r²SCAN predicts that Ag7Cu3 (space group P4/mmm) has a unit cell volume of 155.5 Å³ and a number of atoms in the cell of 10.

GGA-PBE gives PdBi (space group P213) a unit cell volume (8 atoms) of 176.6 Å³.

MACE-MPA-0 (machine-learned potential) gives Ga5P3As2 (space group R3m) a unit cell volume (hexagonal axes) of 658.5 Å³ and a number of formula units Z of 3.

GGA-PBE predicts that CoZnGe4 (space group I4/mcm) has a unit cell volume (24 atoms) of 391.4 Å³.

RPBE predicts that Pd2PtNi3Ge2Si (space group Pm) has a unit cell volume (9 atoms) of 126.6 Å³ and a volume per atom of 14.07 Å³.

r²SCAN gives InRe3N6 (space group R32) a unit cell volume (hexagonal axes, 30 atoms) of 357.0 Å³.

SCAN predicts that Sn2Ge2SSe3 (space group I4/mmm) has a unit cell volume of 384.3 Å³ and a number of formula units Z of 2.

r²SCAN gives Cu4SiGeSe6 (space group Cm) a unit cell volume of 508.0 Å³ and a number of formula units Z of 2.

PBE+U gives EuAuIn4Ga (space group Pnma) a unit cell volume (28 atoms) of 708.1 Å³.

GGA-PBEsol predicts that InAlBAs3 (space group Pmn21) has a unit cell volume of 249.9 Å³, a number of atoms in the cell of 12 and a volume per atom of 20.83 Å³.

PET-MAD-S 1.6 (machine-learned potential) gives SnMgS2 (space group I-42d) a unit cell volume (Z = 4) of 441.7 Å³ and a volume per atom of 27.60 Å³.

rSCAN predicts that zinc-blende WN has a unit cell volume (Z = 4) of 99.38 Å³.

r²SCAN gives Nb2Fe (space group I4/mmm) a unit cell volume (6 atoms) of 96.17 Å³.

HISS gives Pb4SnS4Se (space group R-3m) a unit cell volume (hexagonal axes) of 794.6 Å³ and a number of atoms in the cell of 30.

vdW-DF3-opt2 gives chalcopyrite AgGaS2 (space group I-42d) a unit cell volume of 344.4 Å³, a number of atoms in the cell of 16 and a volume per atom of 21.53 Å³.

revTPSS gives Fe3Co3Be2 (space group P4mm) a unit cell volume (8 atoms) of 79.12 Å³.

r²SCAN predicts that HfZrIr6 (space group P4/mmm) has a unit cell volume of 123.1 Å³ and a number of formula units Z of 1.

PET-OMAD-S (machine-learned potential) gives AlH3 (space group Fd-3m) a unit cell volume of 741.0 Å³ and a number of atoms in the cell of 64.

HSE predicts that Ag3InAl2Se6 (space group I-42d) has a unit cell volume of 1242 Å³ and a number of formula units Z of 4.

r²SCAN+U predicts that CuSeO4 (space group P-1) has a unit cell volume (Z = 2) of 164.8 Å³ and a volume per atom of 13.73 Å³.

GGA-PBEsol gives HfPd2Te3Se3 (space group P3m1) a unit cell volume of 211.7 Å³, a number of formula units Z of 1 and a volume per atom of 23.52 Å³.

r²SCAN predicts that SrMgCd2F8 (space group P2/m) has a unit cell volume (Z = 1) of 177.4 Å³.

r²SCAN predicts that HfVWC2 (space group R3m) has a unit cell volume (hexagonal axes, Z = 3) of 180.2 Å³.

GGA-PBE predicts that alpha-GeTe has a unit cell volume (hexagonal axes) of 167.2 Å³ and a number of atoms in the cell of 6.

r²SCAN+rVV10 predicts that Ta6MoW4Co (space group Imm2) has a unit cell volume of 389.7 Å³ and a number of atoms in the cell of 24.

CHGNet 0.3.0+D3(BJ) (machine-learned potential) predicts that Al2S3 (space group C2/m) has a unit cell volume of 365.2 Å³ and a number of formula units Z of 4.

r²SCAN gives Rb2Na2Cu2SbP (space group Pm) a unit cell volume of 212.6 Å³, a number of atoms in the cell of 8 and a volume per atom of 26.57 Å³.

GGA-PBE predicts that TaSi2N4 (space group P-6m2) has a unit cell volume (Z = 1) of 89.25 Å³.

GGA-PBEsol gives CaTlGaN2 (space group Cm) a unit cell volume of 147.2 Å³ and a number of atoms in the cell of 10.

r²SCAN gives CaZrSi2O7 (space group C2) a unit cell volume of 273.3 Å³ and a number of formula units Z of 2.

GGA-PBEsol gives bcc Ta a unit cell volume (2 atoms) of 35.42 Å³.

r²SCAN predicts that Ni8Zn2Sn (space group C2/m) has a unit cell volume (22 atoms) of 256.1 Å³.